DFT results

PBEsol predicts that BMg2Pd6 (space group Fm-3m) has a unit cell volume of 513.8 Å³ and a number of atoms in the cell of 36. r2SCAN predicts that B4Li2Mg (space group R-3m) has a unit cell volume (hexagonal axes) of 231.4 Å³ and a number of formula units Z of 3. LAK predicts that Ga2Pd (space group Fm-3m) has a unit cell volume of 220.4 Å³ and a number of atoms in the cell of 12. MACE-MPA-0 (machine-learned potential) predicts that Mn3Nb2Ta (space group P4/mmm) has a unit cell volume of 86.50 Å³ and a number of formula units Z of 1. PET-OMat-S (machine-learned potential) predicts that C5Si2Ti2W (space group P3m1) has a unit cell volume of 121.3 Å³, a number of formula units Z of 1 and a volume per atom of 12.13 Å³. r2SCAN predicts that Mg6PdRh2 (space group P-3m1) has a unit cell volume (Z = 1) of 150.5 Å³ and a volume per atom of 16.72 Å³. r2SCAN predicts that Co2HMnO6 (space group Cm) has a unit cell volume of 165.6 Å³ and a number of atoms in the cell of 20. r2SCAN gives Cu5Pt6Si (space group Cmmm) a unit cell volume of 322.1 Å³ and a number of atoms in the cell of 24. r2SCAN+rVV10 gives CrIS (space group P4_2/mmc) a unit cell volume of 289.6 Å³ and a number of atoms in the cell of 12. PBE+D3(BJ) gives AsIn2Sb (space group P-4m2) a unit cell volume of 128.2 Å³ and a number of formula units Z of 1. r2SCAN gives B4C5Ta6Zr (space group R3m) a unit cell volume (hexagonal axes, 48 atoms) of 506.9 Å³ and a volume per atom of 10.56 Å³. PET-OMAD-S (machine-learned potential) gives AlAsB3Sb3 (space group Pmm2) a unit cell volume (8 atoms) of 152.9 Å³. r2SCAN gives Pb3Sr5 (space group I4/mcm) a unit cell volume of 1252 Å³, a number of formula units Z of 4 and a volume per atom of 39.13 Å³. r2SCAN gives Ca4PdPt2 (space group R-3m) a unit cell volume (hexagonal axes, 21 atoms) of 503.9 Å³. r2SCAN gives CrHf2N5TiW (space group Imm2) (remark: doubtful) a unit cell volume (20 atoms) of 208.2 Å³ and a volume per atom of 10.41 Å³. r2SCAN gives O6TeW (space group R-3) a unit cell volume (hexagonal axes, 24 atoms) of 291.9 Å³. r2SCAN predicts that Ta3S2 (space group Aem2) has a unit cell volume of 733.2 Å³ and a number of atoms in the cell of 40. r2SCAN+rVV10 predicts that In2TeSe2 (space group Cc) has a unit cell volume (20 atoms) of 630.2 Å³. r2SCAN gives CrMnSb2 (space group P-3m1) a unit cell volume (Z = 1) of 86.68 Å³. PBE predicts that Ge3Sn3N8 (space group C2) has a unit cell volume of 374.9 Å³ and a number of atoms in the cell of 28. r2SCAN gives BeSiTi (space group P6_3/mmc) a unit cell volume of 75.42 Å³ and a number of formula units Z of 2. r2SCAN+rVV10 predicts that Bi4STe5 (space group Cm) has a unit cell volume of 672.4 Å³ and a number of formula units Z of 2. r2SCAN predicts that NiAs-type PtSn has a unit cell volume of 81.16 Å³ and a number of formula units Z of 2. PBEsol predicts that IrPtSi (space group Pm) has a unit cell volume (9 atoms) of 128.3 Å³ and a volume per atom of 14.26 Å³.